DFT results

With r²SCAN+rVV10, we obtain for ordered PbZr<sub>0.25</sub>Ti<sub>0.75</sub>O<sub>3</sub> [I4mm] a magnetic moment per atom of 0.00 Bohr magnetons per atom.
With DFT-r2SCAN, we obtain for Li<sub>2</sub>Cu<sub>3</sub> [I4/mmm] a magnetic moment per atom of 0.00 Bohr magnetons per atom.
Calculations on La<sub>6</sub>Zn<sub>2</sub>Ga [Fmmm] with DFT-r2SCAN yield a magnetic moment per atom of 0.34 Bohr magnetons per atom.
Calculations on YPd<sub>2</sub>Al [P6<sub>3</sub>/mmc] with DFT-r2SCAN yield a magnetic moment per atom of 0.00 Bohr magnetons per atom.
Calculations on Sr<sub>2</sub>MnFeO<sub>6</sub> [Fm-3m] with r²SCAN+U yield a magnetic moment per atom of 0.74 Bohr magnetons per atom.
With r²SCAN+rVV10, we obtain for CrO3 [Ama2] a magnetic moment per atom of 0.00 Bohr magnetons per atom.
Calculations on Sr<sub>2</sub>HfVO<sub>6</sub> [P-1] with DFT-r2SCAN yield a magnetic moment per atom of 0.00 Bohr magnetons per atom.
With r²SCAN+U, we obtain for NaZr<sub>2</sub>TiF<sub>11</sub> [C2/m] a magnetic moment per atom of 0.13 Bohr magnetons per atom.
Calculations on geikielite (magnesium titanate) [R-3] with HSE06+D3 yield a magnetic moment per atom of 0.00 Bohr magnetons per atom.
With r²SCAN+SOC, we obtain for CoPtGe [F-43m] (in the unit cell of RhPtGe) (remark: doubtful) a magnetic moment per atom of 0.33 Bohr magnetons per atom.
Calculations on ScMg [Pmmn] with DFT-r2SCAN yield a magnetic moment per atom of 0.12 Bohr magnetons per atom.
With r²SCAN+rVV10, we obtain for CrPSe<sub>3</sub> [P-1] a magnetic moment per atom of 0.60 Bohr magnetons per atom.